Computed values

tetragonal strontium copper phosphide (SrCu4P3) (#123) by r²SCAN → CIE L* 65, redness (a*) 1, color parameter b* -11, metric chroma C*ab 11
monoclinic SrRhZn3 intermetallic (#12) by r²SCAN → CIE L* 80, redness (a*) 1, color parameter b* 4, metric chroma C*ab 4
monoclinic AgInSn intermetallic (#8) by r²SCAN → CIE L* 89, redness (a*) 0.00, color parameter b* 0.00, metric chroma C*ab 0.00
tetragonal Rh2Ir9Pt intermetallic (#123) by r²SCAN → CIE L* 90, redness (a*) 1, color parameter b* 0.00, metric chroma C*ab 1
tetragonal lanthanum copper indium germanide (LaCu2InGe) (#129) by r²SCAN → CIE L* 75, redness (a*) -1, color parameter b* 2, metric chroma C*ab 2
tetragonal Ti6FeZn intermetallic (#139) by r²SCAN → CIE L* 78, redness (a*) 1, color parameter b* 1, metric chroma C*ab 1
trigonal Fe5Sn intermetallic (#164) by r²SCAN → CIE L* 77, redness (a*) 3, color parameter b* 3, metric chroma C*ab 4
tetragonal Sc5Mg2Rh2Pd intermetallic (#127) by r²SCAN → CIE L* 77, redness (a*) 4, color parameter b* 4, metric chroma C*ab 6
Sr3Pd4In4 (Immm) by r²SCAN → CIE L* 78, redness (a*) 4, color parameter b* 11, metric chroma C*ab 11
orthorhombic Pd2GaBi intermetallic (#59) by r²SCAN → CIE L* 82, redness (a*) 1, color parameter b* 4, metric chroma C*ab 4
tetragonal calcium scandium rhodium boride (Ca2ScRh5B2) (#127) by r²SCAN → CIE L* 76, redness (a*) 3, color parameter b* 8, metric chroma C*ab 8
rhombohedral BaPt2Cu intermetallic (#166) by r²SCAN → CIE L* 72, redness (a*) 5, color parameter b* 0.00, metric chroma C*ab 5
monoclinic Au3Sn2Bi2 intermetallic (#12) by r²SCAN+rVV10 → CIE L* 89, redness (a*) -1, color parameter b* 2, metric chroma C*ab 2
monoclinic lithium osmium oxide (LiOsO4) (#13) by r²SCAN → CIE L* 51, redness (a*) -6, color parameter b* -14, metric chroma C*ab 15
rhombohedral lanthanum platinum indium boride (La2Pt6InB) (#166) by r²SCAN → CIE L* 77, redness (a*) 0.00, color parameter b* 5, metric chroma C*ab 5
orthorhombic Sc2RhPtGa4 intermetallic (#38) by r²SCAN → CIE L* 76, redness (a*) 5, color parameter b* 2, metric chroma C*ab 6
monoclinic Au3InSn intermetallic (#11) by r²SCAN → CIE L* 88, redness (a*) 0.00, color parameter b* 4, metric chroma C*ab 4
hexagonal yttrium platinum aluminum germanide (Y3PtAl3Ge2) (#189) by r²SCAN → CIE L* 76, redness (a*) 0.00, color parameter b* -3, metric chroma C*ab 3
hexagonal Ba2In6Sn3 intermetallic (#189) by r²SCAN → CIE L* 84, redness (a*) 0.00, color parameter b* -2, metric chroma C*ab 2
orthorhombic La8Al2Sn intermetallic (#71) by r²SCAN → CIE L* 83, redness (a*) 1, color parameter b* 2, metric chroma C*ab 2
tetragonal scandium indium aluminum carbide (Sc2InAlC) (#123) by r²SCAN → CIE L* 76, redness (a*) 1, color parameter b* 1, metric chroma C*ab 2
orthorhombic La3Al4 intermetallic (#71) by r²SCAN → CIE L* 78, redness (a*) -1, color parameter b* 1, metric chroma C*ab 1
monoclinic Pd2Ag intermetallic (#12) by r²SCAN → CIE L* 81, redness (a*) 0.00, color parameter b* 4, metric chroma C*ab 4
CaScPt2Ga4 (Amm2) by r²SCAN → CIE L* 79, redness (a*) -1, color parameter b* 2, metric chroma C*ab 3
monoclinic barium palladium platinum phosphide (Ba2Pd6PtP) (#12) by r²SCAN → CIE L* 77, redness (a*) -1, color parameter b* 1, metric chroma C*ab 2
monoclinic Sr3Rh2Ga4 intermetallic (#12) by r²SCAN → CIE L* 79, redness (a*) 0.00, color parameter b* 6, metric chroma C*ab 6
hexagonal Mg14NiBi intermetallic (#187) by r²SCAN → CIE L* 92, redness (a*) -1, color parameter b* -1, metric chroma C*ab 1
Ba3SnO (Imma) by r²SCAN+rVV10 → CIE L* 69, redness (a*) -1, color parameter b* 6, metric chroma C*ab 7
Sr2MgIr2 (Immm) by r²SCAN → CIE L* 73, redness (a*) 1, color parameter b* 4, metric chroma C*ab 4
CaLaIrCu (Amm2) by r²SCAN → CIE L* 78, redness (a*) -2, color parameter b* 10, metric chroma C*ab 10
rhombohedral Eu2PI (#166) by r²SCAN+rVV10 → CIE L* 55, redness (a*) -1, color parameter b* -2, metric chroma C*ab 2
tetragonal potassium silver chloride (K3Ag2Cl7) (#139) by r²SCAN+rVV10 → CIE L* 41, redness (a*) 29, color parameter b* 47, metric chroma C*ab 55